DFT results

With r2SCAN+rVV10, we obtain for fcc Au (111) deposited on tetragonal KInTe₂ (100) (remark: this method failed a lab check: work of separation) an ideal work of separation of 0.607 J m-2.

With r2SCAN, we obtain for Na2Er2O(BO3)2 [P21/c] a 5d orbital population per Er atom (occupied states) of 1.2, a VBM-referenced center of mass of the occupied Er 5d partial DOS of -2.74 eV, a 2p orbital population per B atom (occupied states) of 1.1, a VBM-referenced center of mass of the occupied B 2p partial DOS of -4.32 eV, a 2p orbital population per O atom (occupied states) of 5.0 and a VBM-referenced center of mass of the occupied O 2p partial DOS of -2.34 eV.

Calculations on SrFeCoP2 [I-4m2] with r2SCAN yield a small-sphere absorption in water over the 400–700 nm range of 22 μm²/μm³ and a small-sphere absorption in water over the 700–1350 nm range of 7.5 μm²/μm³.

Calculations on layered hexagonal MoMgN₂ with EV93 yield a calculated minimum vertical band gap of 1.676 eV.

With r2SCAN, we obtain for a (101̄4) slab of Ta₂Li₁₆ON₈ [R3̄] (terminated by Li₂N over Li) a displacement of surface nitrogen atoms away from the middle of the slab of -0.14 Å.

Calculations on SnAu₂Ho₂ [P4₂/mnm] with r2SCAN yield a density of states at the Fermi energy of 0.30 per eV per atom.

With r2SCAN, we obtain for Zn₂Y₃Ca₂N₅ [I4/mmm] a net magnetic moment μ of 0.00 Bohr magnetons per atom.

Calculations on BiFePaO5 [C2/c] with r2SCAN+U yield an electron effective mass m* along a direction tilted 18° from the reciprocal axis a* of 1.3 mₑ, an electron effective mass in a direction tilted 18 degrees from the c axis of 3.9 mₑ and an electron effective mass along b of 6.1 mₑ.

With r2SCAN, for the best-conducting or the mean polarisation, we obtain for CrB-type GaSc (remark: above a zero of ε1 at 1.08 eV that is too damped to count) a lowest plasmon energy for the most conductive or the average polarisation of 14.09 eV.

Calculations on a film of Hf₃Pd on SiO₂ with r2SCAN with HSE06 band edges (remark: a learned potential made the glass; doubtful) yield a Φ_Bp of 5.60 eV.

Calculations on N_O in Ga₂Y₄O₉ [P2₁/c] (at (0.32, 0.73, 0.39), Wyckoff 4e, for the growth condition that minimizes the defect's E_f) with r2SCAN with HSE06 band edges yield an E_f(q = +3, E_F = E_VBM) of -1.74 eV, an E_f(q = 0, E_F = E_VBM) of 2.73 eV and an E_f(q = -1, E_F = E_VBM) of 4.99 eV.

With r2SCAN, we obtain for In3AlAs2P2 [P3m1] an E_f of -0.43 eV/atom.

Calculations on MoAg₂I₄O₁₄ [C2/c] with r2SCAN yield a Mo–O nearest-neighbor distance of 1.72 Å, an I–O nearest-neighbor distance of 1.80 Å and an Ag–O nearest-neighbor distance of 2.40 Å.

Calculations on YbSmSe₃ [Cmcm] with r2SCAN+rVV10 yield an optical reflectivity R at 450 nm of 24 %, an optical reflectivity R at 550 nm of 24 %, an optical reflectivity R at 633 nm of 22 % and an optical reflectivity R at 650 nm of 22 %.

Calculations on CaMgTi2O6 [C2/c] with r2SCAN shifted to the HSE06 gap yield a refractive index at 21° from [001] at a wavelength of 589 nm of 1.88, an index of refraction at 46° to the a-axis for a wavelength of 589 nm of 1.91 and a refractive index n_b at 589 nm of 1.92.

With HSE06, we obtain for Ir₂Ba₄O₉ [P3̄m1] a calculated spin-resolved band gap (one channel) of 3.65 eV.

Calculations on Zn₃Ti₂Hf₃ [Immm] with r2SCAN yield a G of 55.0 GPa, a Young's modulus of 143 GPa, a Poisson's ratio (μ) of 0.30, a volumetric mass density of 9.68 g/cm³, an inverse volume compressibility of 120 GPa and an A_U of 2.0.

Calculations on N_Se in BaSe₃ [P4̄2₁m] (Wyckoff site 2c, atomic coordinates 0, 0.5, 0.17) with r2SCAN+rVV10 with HSE06 band edges yield a no. of unpaired electrons for defect charge +1 of 0.00, a no. of unpaired electrons for defect charge 0 of 1 and a no. of unpaired electrons for defect charge -1 of 0.00.

Calculations on the (01-12) surface of Ca3Cu2Al7 [R-3m] (ending in 2 Al over Cu) with r2SCAN yield a displacement of surface aluminum atoms away from the middle of the slab of -0.08 Å.

Calculations on Sc2SeS [P63/mmc] with r2SCAN yield an E_f of -2.02 eV/atom.

Calculations on ZnAgSrSi₂ [I4̄m2] with r2SCAN yield a CIELAB lightness L* of 72, a CIELAB a* (+ red, − green) of 1, a color parameter b* of -1 and a chroma C* of 2.

With PBEsol, we obtain for Cu₃ClI₂ [Imm2] a m_e* of 0.16 mₑ.

Calculations on Asᵢ in CaAl2Si2-type Cd₂BaAs₂ with r2SCAN+rVV10 with HSE06 band edges (remark: further charges may be stable) yield a (+2/+3) thermodynamic transition level above the valence band edge of 0.04 eV, a (+2/+3) thermodynamic transition level below the conduction band edge of 0.94 eV, a (+1/+2) thermodynamic transition level above the valence band edge of 0.06 eV, a (+1/+2) thermodynamic transition level below the conduction band edge of 0.92 eV, a (0/+1) thermodynamic transition level above the valence band edge of 0.55 eV and a (0/+1) thermodynamic transition level below the conduction band edge of 0.44 eV.

With r2SCAN, we obtain for PdKCsICl₃ [Pm] an E_f of -1.54 eV/atom.

With r2SCAN, we obtain for Sn₆GeO₈ [F4̄3m] an E_f of -1.45 eV/atom.

With r2SCAN, we obtain for Hf₁₅CaO₃₁ [P1] an E_f of -3.74 eV/atom.

Calculations on SrAgAu4 [F-43m] with r2SCAN yield a mean net atomic charge of Sr from Bader analysis of 1.45 e, a mean net atomic charge of Ag from Bader analysis of 0.01 e and a mean net atomic charge of Au from Bader analysis of -0.36 e.

With r2SCAN, we obtain for SnPd₃Sr₄ [Pmm2] an atomic volume of 29.7 Å3/atom.

With r2SCAN+U+rVV10, we obtain for VNaRb₂I₆ [C2/m] an E_f of -1.20 eV/atom.

Calculations on GaCo₄Nb [F4̄3m] with r2SCAN yield a magnetic Curie temperature of 953 K, a mean-field transition temperature T_MF of 1670 K, a θ_CW of 1670 K and a bandwidth of spin-wave excitations of 820 meV.

Calculations on holes in AlZnPS [R3m] with r2SCAN + spin-orbit coupling yield an absolute Seebeck coefficient S(T = 600 K) at doping level N = 1e+18 cm⁻³ of 638 uV/K, an absolute Seebeck coefficient S(T = 600 K) at doping level N = 1e+19 cm⁻³ of 440 uV/K, an absolute Seebeck coefficient S(T = 600 K) at doping level N = 1e+20 cm⁻³ of 249 uV/K and an absolute Seebeck coefficient S(T = 600 K) at doping level N = 1e+21 cm⁻³ of 96 uV/K.

With r2SCAN+U, we obtain for Co₃TeO₆ [R3] a bulk modulus B_0 of 170 GPa.